{"formula": "ordered Mg0.5Hg0.5S", "sg": "P3m1", "xc": "DFT-r2SCAN", "NLO coefficient d_powder [pm/V]": 19.2, "maximum second-order NLO coefficient d for co-polarized fundamental and SH waves [pm/V]": 25.4, "Miller coefficient [pm/V]": 0.181}
{"formula": "Cs3As5O9", "sg": "P31m", "xc": "DFT-r2SCAN", "NLO coefficient d_powder [pm/V]": 1.19, "maximum second-order NLO coefficient d for co-polarized fundamental and SH waves [pm/V]": 1.64, "Miller coefficient [pm/V]": 0.172}
{"formula": "tribarium silicate", "sg": "P-43m", "xc": "DFT-r2SCAN", "NLO coefficient d_powder [pm/V]": 4.34, "maximum second-order NLO coefficient d for co-polarized fundamental and SH waves [pm/V]": 5.93, "refraction index": 1.82, "Miller coefficient [pm/V]": 0.351}
{"formula": "Na3VO3S", "sg": "R3c", "xc": "DFT-r2SCAN", "NLO coefficient d_powder [pm/V]": 3.98, "maximum second-order NLO coefficient d for co-polarized fundamental and SH waves [pm/V]": 5.59, "Miller coefficient [pm/V]": 0.413}
{"formula": "GaAsO3", "sg": "Cm", "xc": "DFT-r2SCAN", "NLO coefficient d_powder [pm/V]": 3.30, "maximum second-order NLO coefficient d for co-polarized fundamental and SH waves [pm/V]": 5.03, "Miller coefficient [pm/V]": 0.146}
{"formula": "dehydrated K-natrolite (K2Al2Si3O10)", "xc": "DFT-r2SCAN", "NLO coefficient d_powder [pm/V]": 0.07, "maximum second-order NLO coefficient d for co-polarized fundamental and SH waves [pm/V]": 0.14, "Miller coefficient [pm/V]": 0.031}
{"formula": "MgHgSe2", "sg": "Pmn21", "xc": "DFT-r2SCAN", "NLO coefficient d_powder [pm/V]": 41.0, "maximum second-order NLO coefficient d for co-polarized fundamental and SH waves [pm/V]": 62.1, "Miller coefficient [pm/V]": 0.219}
{"formula": "magnesium germanium phosphide", "sg": "I-42d", "xc": "DFT-r2SCAN", "NLO coefficient d_powder [pm/V]": 53.0, "maximum second-order NLO coefficient d for co-polarized fundamental and SH waves [pm/V]": 72.4, "Miller coefficient [pm/V]": 0.131}
{"formula": "ZnAl10O16", "sg": "R3m", "xc": "DFT-r2SCAN", "NLO coefficient d_powder [pm/V]": 0.08, "maximum second-order NLO coefficient d for co-polarized fundamental and SH waves [pm/V]": 0.19, "Miller coefficient [pm/V]": 0.009}
{"formula": "ordered Mg0.5Cd0.5O", "sg": "I-42d", "xc": "DFT-r2SCAN", "NLO coefficient d_powder [pm/V]": 5.64, "maximum second-order NLO coefficient d for co-polarized fundamental and SH waves [pm/V]": 7.71, "Miller coefficient [pm/V]": 0.237}
{"formula": "C14H20Cl2N2Na2O7S2", "sg": "C2", "xc": "DFT-r2SCAN", "NLO coefficient d_powder [pm/V]": 0.33, "maximum second-order NLO coefficient d for co-polarized fundamental and SH waves [pm/V]": 0.50, "Miller coefficient [pm/V]": 0.064}
{"formula": "ferroelectric lithium tantalate", "xc": "DFT-r2SCAN", "NLO coefficient d_powder [pm/V]": 7.09, "maximum second-order NLO coefficient d for co-polarized fundamental and SH waves [pm/V]": 14.0, "Miller coefficient [pm/V]": 0.149}
{"formula": "SrZnOSe", "sg": "Cmc2_1", "xc": "DFT-r2SCAN", "NLO coefficient d_powder [pm/V]": 1.60, "maximum second-order NLO coefficient d for co-polarized fundamental and SH waves [pm/V]": 2.85, "Miller coefficient [pm/V]": 0.034}
{"formula": "Zr2(AsO4)2(SO4)", "sg": "Cc", "xc": "DFT-r2SCAN", "NLO coefficient d_powder [pm/V]": 0.22, "maximum second-order NLO coefficient d for co-polarized fundamental and SH waves [pm/V]": 0.54, "Miller coefficient [pm/V]": 0.035}
{"formula": "Ag4ZrSe4", "sg": "I-42m", "xc": "DFT-r2SCAN", "NLO coefficient d_powder [pm/V]": 23.3, "maximum second-order NLO coefficient d for co-polarized fundamental and SH waves [pm/V]": 31.9, "Miller coefficient [pm/V]": 0.111}
{"formula": "CaZn7O8", "sg": "P3m1", "xc": "DFT-r2SCAN", "NLO coefficient d_powder [pm/V]": 7.25, "maximum second-order NLO coefficient d for co-polarized fundamental and SH waves [pm/V]": 16.7, "Miller coefficient [pm/V]": 0.231}
{"formula": "LiMgAs", "sg": "F-43m", "xc": "DFT-r2SCAN", "NLO coefficient d_powder [pm/V]": 13.8, "maximum second-order NLO coefficient d for co-polarized fundamental and SH waves [pm/V]": 18.8, "refraction index": 2.61, "Miller coefficient [pm/V]": 0.070}
{"formula": "Na(H3PO4)(HSO4)", "sg": "P2_1", "xc": "DFT-r2SCAN", "NLO coefficient d_powder [pm/V]": 0.44, "maximum second-order NLO coefficient d for co-polarized fundamental and SH waves [pm/V]": 0.72, "Miller coefficient [pm/V]": 0.209}
{"formula": "half-Heusler ThRhSb", "xc": "DFT-r2SCAN", "NLO coefficient d_powder [pm/V]": 92.5, "maximum second-order NLO coefficient d for co-polarized fundamental and SH waves [pm/V]": 126, "refraction index": 4.24, "Miller coefficient [pm/V]": 0.019}
{"formula": "AsOF", "sg": "P2_1", "xc": "DFT-r2SCAN", "NLO coefficient d_powder [pm/V]": 0.29, "maximum second-order NLO coefficient d for co-polarized fundamental and SH waves [pm/V]": 0.49, "Miller coefficient [pm/V]": 0.044}
{"formula": "Nb9VO25", "sg": "I-4", "xc": "DFT-r2SCAN", "NLO coefficient d_powder [pm/V]": 1.15, "maximum second-order NLO coefficient d for co-polarized fundamental and SH waves [pm/V]": 1.58, "Miller coefficient [pm/V]": 0.015}
{"formula": "Pb2NbO2(SeO3)2Cl", "sg": "P2_1", "xc": "DFT-r2SCAN", "NLO coefficient d_powder [pm/V]": 0.99, "maximum second-order NLO coefficient d for co-polarized fundamental and SH waves [pm/V]": 1.58, "Miller coefficient [pm/V]": 0.029}
{"formula": "Mg2ZnO3", "sg": "Cc", "xc": "DFT-r2SCAN", "NLO coefficient d_powder [pm/V]": 1.68, "maximum second-order NLO coefficient d for co-polarized fundamental and SH waves [pm/V]": 2.46, "Miller coefficient [pm/V]": 0.155}
{"formula": "Cd4TeSe2S", "sg": "I-42m", "xc": "DFT-r2SCAN", "NLO coefficient d_powder [pm/V]": 28.9, "maximum second-order NLO coefficient d for co-polarized fundamental and SH waves [pm/V]": 39.5, "Miller coefficient [pm/V]": 0.167}